Calculated properties

Ca8Mg2Ag [C2/m] / DFT-r2SCAN / energy above the hull (EAH): 50 meV per atom / atomisation energy per atom: 2.14 eV per atom / DOS at EF: 1.12 per eV per atom / unenhanced Sommerfeld coefficient γ: 28.9 mJ/(mol K²) / density: 2.03 g cm⁻³
SrFeAl3 [Pm-3m] / DFT-r2SCAN / energy above the hull (EAH): 96 meV per atom / atomisation energy per atom: 3.63 eV per atom / DOS at EF: 0.20 per eV per atom / unenhanced Sommerfeld coefficient γ: 2.35 mJ/(mol K²) / density: 3.77 g cm⁻³
Ni3P2 [P-4m2] / PBEsol+DMFT / Sommerfeld coefficient γ: 9.290 mJ/(mol K²)
TiTaAl2 [P2/m] / PBEsol+DMFT / Sommerfeld coefficient γ: 9.948 mJ/(mol K²)
BaLaNbO5 [P-1] / PET-MAD, harmonic, on a structure that the potential relaxed and DFT didn't / upper-to-lower edge frequency ratio of the lowest phonon band gap (machine-learning potential, 1 if no gap): 1 / zero-point energy from a machine-learned potential: 53.9 meV per atom / vibrational contribution to the entropy at T = 298 K (ML potential): 203.2 J/(mol K)
Ba2Y3S6 [C2/m] / r²SCAN+rVV10 / energy above the hull (EAH): 39 meV per atom / atomisation energy per atom: 5.69 eV per atom / DOS at EF: 0.25 per eV per atom / unenhanced Sommerfeld coefficient γ: 6.5 mJ/(mol K²) / density: 4.04 g cm⁻³
Ga2SbBi [P-4m2] / PET-OMAD-S (machine-learned potential) / lowest ω_opt(Γ) (< 0 if imaginary): 39.50 cm^-1 / mean linear expansion coefficient α at 300 K: 5.628 ×10⁻⁶ K⁻¹ / α⊥c(300 K): 5.295 ×10⁻⁶ K⁻¹ / CTE ∥ c at 300 K: 6.295 ×10⁻⁶ K⁻¹ / macroscopic Grüneisen parameter at 300 K: 0.547 / Cp(300 K): 96.44 J/(mol K)
ZrTiMoIr [F-43m] / DFT-r2SCAN / energy above the hull (EAH): 59 meV per atom / atomisation energy per atom: 6.36 eV per atom / DOS at EF: 0.92 per eV per atom / unenhanced Sommerfeld coefficient γ: 8.68 mJ/(mol K²) / density: 10.77 g cm⁻³ / formation energy with SOC: -0.578 eV per atom
TiCuGa [P-6m2] / DFT-r2SCAN / energy above the hull (EAH): 8 meV per atom / atomisation energy per atom: 4.18 eV per atom / DOS at EF: 0.62 per eV per atom / unenhanced Sommerfeld coefficient γ: 4.41 mJ/(mol K²) / density: 6.98 g cm⁻³
Ti2CrCo [Fm-3m] / PBEsol+DMFT / Sommerfeld coefficient γ: 16.340 mJ/(mol K²)
Pt7Sb alloyed with Pb at 1 of 3 Sb positions / DFT-r2SCAN / relative formation volume: -7.58 % / formation energy relative to the pure elements: -0.0841 eV/atom / signed distance to the convex hull of competing phases (negative if stable): 0.021 eV/atom
Y2ScAgN [P4/mmm] / DFT-r2SCAN / energy above the hull (EAH): 74 meV per atom / atomisation energy per atom: 4.92 eV per atom / DOS at EF: 0.46 per eV per atom / unenhanced Sommerfeld coefficient γ: 5.45 mJ/(mol K²) / density: 5.61 g cm⁻³